According to DFT-HSE06, Np2Se (P-3m1) has a computed band gap of 0.00 eV.
According to DFT-r2SCAN, TiMnCo4 (F-43m) ((001)-plane biaxial strain: +1.5%) (remark: doubtful) has a computed band gap of 0.00 eV.
According to r²SCAN+rVV10, BeIn6As4Se4 (F-43m) has a computed band gap of 1.10 eV.
At the DFT-r2SCAN level, Y6Rh5Ag (Immm) shows a computed band gap of 0.00 eV.